In0.8125Al0.1875As/InAs0.625P0.375 on InAs(001)
functional: HSE06 with spin–orbit coupling
CBO (InAs0.625P0.375 relative to In0.8125Al0.1875As): -0.070 eV
VBO (In0.8125Al0.1875As relative to InAs0.625P0.375): 0.038 eV
theoretical Eg(In0.8125Al0.1875As): 0.589 eV
theoretical Eg(InAs0.625P0.375): 0.558 eV

GaAsSb (Sb content 68.75%)/In0.25Al0.6875Ga0.0625As, strained to In0.232Ga0.768As (001)
functional: HSE06 with spin–orbit coupling
CBO (In0.25Al0.6875Ga0.0625As relative to GaAs0.3125Sb0.6875): 0.0834 eV
VBO (GaAs0.3125Sb0.6875 relative to In0.25Al0.6875Ga0.0625As): 1.11 eV
theoretical Eg(GaAs0.3125Sb0.6875): 0.731 eV
theoretical Eg(In0.25Al0.6875Ga0.0625As): 1.93 eV

InAlSb (In content 18.75%)/In0.9375Ga0.0625As0.25Sb0.75, strained to In0.1875Al0.8125Sb (001)
functional: HSE06 with spin–orbit coupling
remark: a layer has next to no gap
CBO (In0.9375Ga0.0625As0.25Sb0.75 relative to In0.1875Al0.8125Sb): -1.099 eV
VBO (In0.1875Al0.8125Sb relative to In0.9375Ga0.0625As0.25Sb0.75): -0.364 eV
theoretical Eg(In0.1875Al0.8125Sb): 1.482 eV
theoretical Eg(In0.9375Ga0.0625As0.25Sb0.75): 0.019 eV

In0.25Al0.3125Ga0.4375As0.6875Sb0.3125/GaAsSb (Sb content 68.75%), strained to InP (110)
functional: HSE06 with spin–orbit coupling
CBO (GaAs0.3125Sb0.6875 relative to In0.25Al0.3125Ga0.4375As0.6875Sb0.3125): 0.112 eV
VBO (In0.25Al0.3125Ga0.4375As0.6875Sb0.3125 relative to GaAs0.3125Sb0.6875): -0.407 eV
theoretical Eg(In0.25Al0.3125Ga0.4375As0.6875Sb0.3125): 0.988 eV
theoretical Eg(GaAs0.3125Sb0.6875): 0.693 eV

PbZr0.25Sn0.75O3/barium zirconate, strained to BaSn0.75Ti0.25O3 (001)
functional: a dielectric-dependent hybrid with spin–orbit coupling
remark: this method failed a lab check: barrier for electrons
CBO (BaZrO3 relative to PbZr0.25Sn0.75O3): 0.803 eV

aluminum arsenide/ZnMgS (Zn content 25%), strained to GaAs (110)
functional: HSE06 with spin–orbit coupling
remark: this method failed a lab check: barrier for electrons
CBO (Zn0.25Mg0.75S relative to AlAs): 0.019 eV

InGaAs (In content 50%)/HgCdS (Hg content 50%), strained to In0.5Ga0.5As (110)
functional: HSE06 with spin–orbit coupling
remark: this method failed a lab check: barrier for electrons
CBO (Hg0.5Cd0.5S relative to In0.5Ga0.5As): -0.383 eV

AlGaSb (Al content 6.25%)/In0.125Al0.75Ga0.125Sb, strained to Al0.0625Ga0.9375Sb (110)
functional: HSE06 with spin–orbit coupling
CBO (In0.125Al0.75Ga0.125Sb relative to Al0.0625Ga0.9375Sb): 0.391 eV
VBO (Al0.0625Ga0.9375Sb relative to In0.125Al0.75Ga0.125Sb): 0.218 eV
theoretical Eg(Al0.0625Ga0.9375Sb): 0.631 eV
theoretical Eg(In0.125Al0.75Ga0.125Sb): 1.24 eV